We ran r²SCAN on BaHg2Tl2 [P4_2/mnm, no. 136] and found that its energy above hull is 0.0 meV/atom, its cohesive energy is 1.82 eV/atom, its states at Fermi level is 0.42 per eV per atom, its unenhanced Sommerfeld coefficient is 5.00 mJ/(mol K²), its density is 10.32 g/cm³ and its formation energy with spin-orbit coupling is -0.433 eV/atom.
When La2Ce3PuN6 [C2/m] is calculated with r²SCAN, the energy above hull is 16 meV/atom, the cohesive energy is 5.93 eV/atom, the states at Fermi level is 0.63 per eV per atom, the unenhanced Sommerfeld coefficient is 17.6 mJ/(mol K²), the density is 8.44 g/cm³ and the formation energy with spin-orbit coupling is -1.618 eV/atom.
We ran r²SCAN on La7Sn3N2 [Cmmm, no. 65] and found that its energy above hull is 38 meV/atom, its cohesive energy is 4.98 eV/atom, its states at Fermi level is 0.56 per eV per atom, its unenhanced Sommerfeld coefficient is 15.7 mJ/(mol K²), its density is 6.80 g/cm³ and its formation energy with spin-orbit coupling is -1.080 eV/atom.
We ran r²SCAN on MgFeIr2 [P4/mmm, no. 123] and found that its energy above hull is 5 meV/atom, its cohesive energy is 5.45 eV/atom, its states at Fermi level is 0.27 per eV per atom, its unenhanced Sommerfeld coefficient is 2.52 mJ/(mol K²), its density is 13.66 g/cm³ and its formation energy with spin-orbit coupling is -0.280 eV/atom.
We ran r²SCAN on ScTi2Co2 [I4/mmm, no. 139] and found that its energy above hull is 159 meV/atom, its cohesive energy is 4.74 eV/atom, its states at Fermi level is 0.58 per eV per atom, its unenhanced Sommerfeld coefficient is 6.80 mJ/(mol K²) and its density is 5.44 g/cm³.
We ran r²SCAN on Ni7GaSb2As2 [I4/mmm, no. 139] and found that its energy above hull is 61 meV/atom, its cohesive energy is 4.09 eV/atom, its states at Fermi level is 0.34 per eV per atom, its unenhanced Sommerfeld coefficient is 9.5 mJ/(mol K²), its density is 7.98 g/cm³ and its formation energy with spin-orbit coupling is -0.235 eV/atom.
When Ta2Si [I4/mcm, no. 140] is calculated with r²SCAN, the energy above hull is 0.0 meV/atom, the cohesive energy is 7.47 eV/atom, the states at Fermi level is 0.47 per eV per atom, the unenhanced Sommerfeld coefficient is 3.36 mJ/(mol K²), the density is 13.49 g/cm³ and the formation energy with spin-orbit coupling is -0.632 eV/atom. Measurements on it find a density of 13.5 g/cm³ (C16, calculated from lattice constants) and a formation enthalpy of -0.434 eV/atom (298 K).
We ran r²SCAN on Zr2PdZn [I4/mmm, no. 139] and found that its energy above hull is 109 meV/atom, its cohesive energy is 4.63 eV/atom, its states at Fermi level is 1.02 per eV per atom, its unenhanced Sommerfeld coefficient is 9.60 mJ/(mol K²) and its density is 8.05 g/cm³.
When Mn2Pd3Cu2 [C2/m, no. 12] is calculated with r²SCAN, the energy above hull is 48 meV/atom, the cohesive energy is 4.11 eV/atom, the states at Fermi level is 0.38 per eV per atom, the unenhanced Sommerfeld coefficient is 6.30 mJ/(mol K²) and the density is 9.48 g/cm³.
We ran r²SCAN on SrLaPt2As2 [P-3m1, no. 164] and found that its energy above hull is 0.0 meV/atom, its cohesive energy is 5.13 eV/atom, its states at Fermi level is 0.20 per eV per atom, its unenhanced Sommerfeld coefficient is 2.88 mJ/(mol K²), its density is 9.17 g/cm³ and its formation energy with spin-orbit coupling is -1.310 eV/atom.
We ran r2SCAN+U on NiAuO2 [P6_3/mmc, no. 194] and found that its energy above hull is 0.0 meV/atom, its states at Fermi level is 0.52 per eV per atom, its unenhanced Sommerfeld coefficient is 4.92 mJ/(mol K²), its density is 10.32 g/cm³ and its formation energy with spin-orbit coupling is -0.773 eV/atom.
We ran r²SCAN on RhZr3S6 [R-3] and found that its energy above hull is 40 meV/atom, its cohesive energy is 5.60 eV/atom, its states at Fermi level is 0.31 per eV per atom, its unenhanced Sommerfeld coefficient is 7.3 mJ/(mol K²) and its density is 4.76 g/cm³.
We ran r²SCAN on Sc3Zr2Fe2 [C2/m, no. 12] and found that its energy above hull is 148 meV/atom, its cohesive energy is 4.63 eV/atom, its states at Fermi level is 0.90 per eV per atom, its unenhanced Sommerfeld coefficient is 14.91 mJ/(mol K²) and its density is 5.08 g/cm³.
When Sr2Pd6InGe [C2/m, no. 12] is calculated with r²SCAN, the energy above hull is 79 meV/atom, the cohesive energy is 4.05 eV/atom, the states at Fermi level is 0.31 per eV per atom, the unenhanced Sommerfeld coefficient is 7.4 mJ/(mol K²) and the density is 7.62 g/cm³.
We ran r²SCAN on Ti5Ga3 [P6_3/mcm, no. 193] and found that its energy above hull is 26 meV/atom, its cohesive energy is 4.47 eV/atom, its states at Fermi level is 0.47 per eV per atom, its unenhanced Sommerfeld coefficient is 8.96 mJ/(mol K²) and its density is 5.66 g/cm³.
We ran r²SCAN on MoAgZn2 [P4/mmm, no. 123] and found that its energy above hull is 92 meV/atom, its cohesive energy is 2.82 eV/atom, its states at Fermi level is 0.30 per eV per atom, its unenhanced Sommerfeld coefficient is 2.80 mJ/(mol K²) and its density is 9.28 g/cm³.
When SrCoRuAs2 [I-4m2, no. 119] is calculated with r²SCAN, the energy above hull is 21 meV/atom, the cohesive energy is 4.38 eV/atom, the states at Fermi level is 0.40 per eV per atom, the unenhanced Sommerfeld coefficient is 4.65 mJ/(mol K²) and the density is 6.92 g/cm³.
We ran r²SCAN on CuAu6Al3 [P21/m] and found that its energy above hull is 64 meV/atom, its cohesive energy is 3.76 eV/atom, its states at Fermi level is 0.26 per eV per atom, its unenhanced Sommerfeld coefficient is 6.1 mJ/(mol K²), its density is 12.74 g/cm³ and its formation energy with spin-orbit coupling is -0.255 eV/atom.
When Cs2Ce2PuS6 [C2/m, no. 12] is calculated with r2SCAN+rVV10, the energy above hull is 12 meV/atom, the cohesive energy is 5.00 eV/atom, the states at Fermi level is 1.14 per eV per atom, the unenhanced Sommerfeld coefficient is 29.5 mJ/(mol K²), the density is 4.51 g/cm³ and the formation energy with spin-orbit coupling is -2.049 eV/atom.
We ran r²SCAN on Y4As3S [I4/mmm, no. 139] and found that its energy above hull is 0.0 meV/atom, its cohesive energy is 5.48 eV/atom, its states at Fermi level is 0.21 per eV per atom, its unenhanced Sommerfeld coefficient is 3.92 mJ/(mol K²) and its density is 5.34 g/cm³.
We ran r²SCAN on Co4Ga3Ge [P4/mmm, no. 123] and found that its energy above hull is 52 meV/atom, its cohesive energy is 4.03 eV/atom, its states at Fermi level is 0.34 per eV per atom, its unenhanced Sommerfeld coefficient is 6.48 mJ/(mol K²) and its density is 9.16 g/cm³.
When Nb12Rh3Ir [Pmmm] is calculated with r²SCAN, the energy above hull is 0.0 meV/atom, the cohesive energy is 6.65 eV/atom, the states at Fermi level is 0.55 per eV per atom, the unenhanced Sommerfeld coefficient is 20.8 mJ/(mol K²), the density is 9.83 g/cm³ and the formation energy with spin-orbit coupling is -0.362 eV/atom.
When RhPd3Sb2 [C2/m] is calculated with r²SCAN, the energy above hull is 115 meV/atom, the cohesive energy is 4.16 eV/atom, the states at Fermi level is 0.59 per eV per atom, the unenhanced Sommerfeld coefficient is 8.40 mJ/(mol K²), the density is 10.58 g/cm³ and the formation energy with spin-orbit coupling is -0.343 eV/atom.
When Y2ScCSb [P4/mmm] is calculated with r²SCAN, the energy above hull is 91 meV/atom, the cohesive energy is 5.29 eV/atom, the states at Fermi level is 0.65 per eV per atom, the unenhanced Sommerfeld coefficient is 7.70 mJ/(mol K²), the density is 5.48 g/cm³ and the formation energy with spin-orbit coupling is -0.806 eV/atom.
We ran r²SCAN on Sc8Hf2Zr [C2/m, no. 12] and found that its energy above hull is 88 meV/atom, its cohesive energy is 4.52 eV/atom, its states at Fermi level is 1.13 per eV per atom, its unenhanced Sommerfeld coefficient is 29.4 mJ/(mol K²), its density is 5.05 g/cm³ and its formation energy with spin-orbit coupling is 0.081 eV/atom.
When Y3Cu2Ag [P4/mmm, no. 123] is calculated with r²SCAN, the energy above hull is 17 meV/atom, the cohesive energy is 4.09 eV/atom, the states at Fermi level is 0.55 per eV per atom, the unenhanced Sommerfeld coefficient is 7.74 mJ/(mol K²) and the density is 6.38 g/cm³.
We ran r²SCAN on FeCoGaAl [Pmmm, no. 47] and found that its energy above hull is 119 meV/atom, its cohesive energy is 4.16 eV/atom, its states at Fermi level is 0.41 per eV per atom, its unenhanced Sommerfeld coefficient is 3.88 mJ/(mol K²) and its density is 7.33 g/cm³.
We ran r²SCAN on V6RhSi [Pm-3, no. 200] and found that its energy above hull is 23 meV/atom, its cohesive energy is 5.18 eV/atom, its states at Fermi level is 1.14 per eV per atom, its unenhanced Sommerfeld coefficient is 21.52 mJ/(mol K²) and its density is 6.93 g/cm³.
We ran r²SCAN on Zr4C2As [Cmcm, no. 63] and found that its energy above hull is 42 meV/atom, its cohesive energy is 6.88 eV/atom, its states at Fermi level is 0.29 per eV per atom, its unenhanced Sommerfeld coefficient is 4.76 mJ/(mol K²) and its density is 6.76 g/cm³.
When BaAl2 [Fd-3m] is calculated with r²SCAN, the energy above hull is 59 meV/atom, the cohesive energy is 3.31 eV/atom, the states at Fermi level is 0.52 per eV per atom, the unenhanced Sommerfeld coefficient is 3.69 mJ/(mol K²) and the density is 4.13 g/cm³.
When PdIn5S8 [F-43m, no. 216] is calculated with r²SCAN, the energy above hull is 57 meV/atom, the cohesive energy is 3.51 eV/atom, the states at Fermi level is 0.34 per eV per atom, the unenhanced Sommerfeld coefficient is 11.2 mJ/(mol K²) and the density is 4.94 g/cm³.
When Fe14CoAl [Cmmm, no. 65] is calculated with r²SCAN, the energy above hull is 11 meV/atom, the cohesive energy is 4.68 eV/atom, the states at Fermi level is 0.48 per eV per atom, the unenhanced Sommerfeld coefficient is 18.1 mJ/(mol K²) and the density is 7.65 g/cm³.